{"formula": "Sc2ZnGeO6", "sg": "R-3", "xc": "MS1", "calculated band gap [eV]": 3.9}
{"formula": "monoclinic V₆O₅F₁₉", "sg": "Cm", "xc": "r2SCAN+U+rVV10 and HSE06", "elastic constant (C46) [GPa]": 0.6}
{"formula": "tetragonal SrPdAuAl₂", "sg": "P4/nmm", "xc": "r2SCAN meta-GGA", "interband ε2 (0.5 eV)": 66, "interband ε2 (0.75 eV)": 54, "interband ε2 (1 eV)": 42, "interband ε2 (1.25 eV)": 26, "interband ε2 (1.5 eV)": 17, "interband ε2 (2 eV)": 15}
{"formula": "4H-SiC", "case": "(Cᵢ–Cᵢ) defect complex", "xc": "HSE06 hybrid DFT", "transition level above valence band (+2/+1) [eV]": 0.32, "transition level below conduction band (+2/+1) [eV]": 2.82, "transition level above valence band (+1/0) [eV]": 0.74, "transition level below conduction band (+1/0) [eV]": 2.40}
{"formula": "TiIr₃/ZnO (101̄0)", "xc": "r2SCAN meta-GGA", "interface energy [J/m²]": 1.29}
{"formula": "orthorhombic Sr₂MgMoN₄", "sg": "Pmmn", "xc": "r2SCAN meta-GGA", "field gradient Vzz (Sr) [×10²¹ V/m²]": 9.24, "field gradient's asymmetry (Sr)": 0.78, "quadrupole coupling size (Sr) [MHz]": 68.1, "highest NQR line (Sr) [MHz]": 10.8, "field gradient Vzz (Mg) [×10²¹ V/m²]": -1.03, "field gradient's asymmetry (Mg)": 0.29}
{"formula": "triclinic NaBa₂CaHf₃TaO₁₂", "sg": "P1", "case": "temperature: 300", "xc": "Boltzmann equation in r2SCAN", "mean lattice thermal conductivity in r2SCAN at 300 K [W/(m K)]": 1.79, "lattice thermal conductivity in its worst direction at 300 K by the Boltzmann equation in r2SCAN [W/(m K)]": 1.65, "ratio of the best direction's lattice thermal conductivity to the worst's at 300 K by the Boltzmann equation in r2SCAN": 1.15, "mean width of the phonons, as a share of their frequency, in r2SCAN at 300 K [%]": 5.8, "share of the lattice thermal conductivity that is tunnelling between modes at 300 K by the Boltzmann equation in r2SCAN [%]": 39.82}
{"formula": "FeV5(PO4)6", "sg": "P1", "xc": "HSE06 hybrid DFT", "calculated least direct gap [eV]": 2.00}
{"formula": "tetragonal Cu₂HgPbTe₄", "sg": "I4̄2m", "xc": "DFT (PBEsol)", "volume [Å³/atom]": 30}
{"formula": "BaSrFe2S6", "sg": "Fm-3m", "xc": "r2SCAN meta-GGA", "remark": "doubtful", "energy of formation [eV/atom]": -1.1}
{"formula": "tetragonal Sb₄AlNAs₄", "sg": "I4̄", "case": "under uniaxial strain of +1% in the [110] direction", "xc": "PET-OMAD-S (machine-learned potential)", "remark": "doubtful: the cells may differ in a second way, such as a distortion that only some of them made, so their differences needn't come from the stated change", "lowest optical phonon at the zone centre (negative if imaginary) [cm⁻¹]": 52.23}
{"formula": "rhombohedral Sc₂PbZrO₆", "sg": "R3", "case": "Fe_Sc (site 2 of 2), site fraction 1/8", "xc": "r2SCAN meta-GGA", "lattice constant a [Å]": 5.556, "lattice constant c [Å]": 14.52, "mean distance from the doped site to its 6 nearest neighbours [Å]": 2.080, "change in volume per atom [%]": -0.981}
{"formula": "monoclinic CuGe₁₃Si₁₇P", "sg": "Pm", "xc": "r2SCAN meta-GGA", "volume [Å³/atom]": 21}
{"formula": "tetragonal RaLa₂ZnS₅", "sg": "I4/mcm", "xc": "r2SCAN+rVV10", "mean electron mass [m_e]": 0.57}
{"formula": "AgIn2AsTe2", "sg": "I-4m2", "case": "holes", "xc": "r2SCAN with spin–orbit coupling", "remark": "The undoped crystal's own electrons and holes change the coefficient by 10 μV/K or more up to 10¹⁹ per cm³ at 300 K, up to 10¹⁹ at 600 K and up to 10²⁰ at 900 K, and the second set's often at heavier doping and lower temperature too. Those values, of which some even have their sign reversed, hang on the gap, and on giving electrons and holes the same relaxation time. r2SCAN usually makes a gap too narrow. HSE06 gives these bands a gap of 0.34 eV", "Seebeck coefficient at 600 K (doping 1e+18 per cm³) [μV/K]": -53, "Seebeck coefficient at 600 K (doping 1e+19 per cm³) [μV/K]": 157, "Seebeck coefficient at 600 K (doping 1e+20 per cm³) [μV/K]": 193, "Seebeck coefficient at 600 K (doping 1e+21 per cm³) [μV/K]": 94}
{"formula": "orthorhombic Nb₂Ga₃", "sg": "Fdd2", "xc": "r2SCAN meta-GGA", "resistivity times mean free path along worst axis [×10⁻¹⁶ Ω m²]": 17.6}
{"formula": "SrAgAsO4", "sg": "Cmcm", "case": "Sr on Ag's site, in equilibrium with the phases into which the crystal would decompose", "xc": "r2SCAN with HSE06 band edges", "formation energy with Fermi level in mid gap [eV]": 0.86}
{"formula": "Bi_Si at the Ti₅Si₃(0001)/Si(111) interface", "case": "2D concentration of 1.95×10¹⁴ atoms per cm²", "xc": "HSE06 hybrid DFT", "remark": "a nearly equal site gives another shift; the contact is strongly strained; this method puts another site lower; an idealized interface; the same calculation in r2SCAN failed its lab check", "energy relative to the main interface site (in place of Si, in the interior of Si) [eV]": 1.27, "energy relative to the main interface site (in place of Si, in the third atomic layer of Si) [eV]": 0.42, "energy relative to the main interface site (in place of Si, in the second atomic layer of Si) [eV]": 0.00, "energy relative to the main interface site (in place of Si, in the first atomic layer of Si) [eV]": -0.10, "energy relative to the main interface site (in place of Si, in the interior of Ti5Si3) [eV]": 1.04}
{"formula": "CsCl-type YMg", "xc": "r2SCAN meta-GGA", "plasma frequency [eV]": 4.20, "rms Fermi velocity [×10⁵ m/s]": 3.99, "resistivity times mean free path [×10⁻¹⁶ Ω m²]": 11.9}
{"formula": "rhombohedral Hf₂Co₃Ga", "sg": "R3̄m", "xc": "r2SCAN meta-GGA", "density [g/cm³]": 12.12, "mean distance to the nearest neighbour [Å]": 2.525, "lattice constant a [Å]": 4.995, "lattice constant c [Å]": 11.48, "mean distance from the Hf site to its 16 nearest neighbours [Å]": 2.901}
{"formula": "Pt (001)/SiO₂ (0001) (quartz structure)", "xc": "r2SCAN+rVV10", "remark": "this method failed a lab check: a work of adhesion's change between two substrates", "work of separation [J/m²]": 0.380, "work of adhesion (at most twice the metal's surface energy) [J/m²]": 0.384, "contact angle [degrees]": 148}
{"formula": "Sr2Ir3PtSb4", "sg": "P-4m2", "case": "121Sb Mössbauer spectrum", "xc": "r2SCAN meta-GGA", "mean isomer shift against InSb [mm/s]": 1.88}
{"formula": "Pd4AuSb", "sg": "C2/m", "xc": "r2SCAN meta-GGA", "field gradient Vzz (Sb) [×10²¹ V/m²]": 11.6, "field gradient's asymmetry (Sb)": 0.51, "quadrupole coupling size (Sb) [MHz]": 152, "highest NQR line (Sb) [MHz]": 43.7}
{"formula": "CuSnAs2", "sg": "I-42d", "xc": "r2SCAN meta-GGA", "volume [Å³/atom]": 24}
{"formula": "NiAs-type FeN", "xc": "r2SCAN meta-GGA", "field gradient Vzz (Fe) [×10²¹ V/m²]": -0.53, "field gradient's asymmetry (Fe)": 0.00, "field gradient Vzz (N) [×10²¹ V/m²]": 1.00, "field gradient's asymmetry (N)": 0.00, "quadrupole coupling size (N) [MHz]": 0.494, "highest NQR line (N) [MHz]": 0.370}
{"formula": "cubic ScCoPtAl", "sg": "F4̄3m", "xc": "r2SCAN meta-GGA", "plasma frequency [eV]": 4.11, "rms Fermi velocity [×10⁵ m/s]": 5.82, "resistivity times mean free path [×10⁻¹⁶ Ω m²]": 17.8}
{"formula": "pavonite (AgBi₃S₅)", "xc": "r2SCAN with spin–orbit coupling", "remark": "The undoped crystal's own electrons and holes change the coefficient by 10 μV/K or more up to 10¹⁹ per cm³ at 600 K and up to 10²⁰ at 900 K, and the second set's often at heavier doping and lower temperature too. Those values, of which some even have their sign reversed, hang on the gap, and on giving electrons and holes the same relaxation time. r2SCAN usually makes a gap too narrow", "undoped Seebeck coefficient with scattering by density of states (300 K) [μV/K]": -316, "undoped Seebeck coefficient with scattering by density of states (600 K) [μV/K]": -228, "undoped Seebeck coefficient with scattering by density of states (900 K) [μV/K]": -191}
{"formula": "hexagonal Hf₃Ni₂IrGa₃", "sg": "P6̄2m", "xc": "r2SCAN meta-GGA", "states at Fermi level with spin-orbit coupling [per eV per atom]": 0.46}
{"formula": "orthorhombic La₄SiO₈", "sg": "Pnma", "case": "V_O, 8d site (0.0, 0.51, 0.26)", "xc": "DD-RSH-CAM", "transition level above valence band (-1/-2) [eV]": 6.53, "transition level below conduction band (-1/-2) [eV]": 0.53}
{"formula": "triclinic YBi₂MnO₆", "sg": "P1", "xc": "r2SCAN+U", "Curie Weiss temperature [K]": 2.8}
{"formula": "rhombohedral Ca₂Mg₃Ga", "sg": "R3̄m", "xc": "HSE03", "volume [Å³/atom]": 26}
{"formula": "monoclinic K₄Ti₃S₁₄", "sg": "C2/c", "xc": "r2SCAN meta-GGA", "volume [Å³/atom]": 24}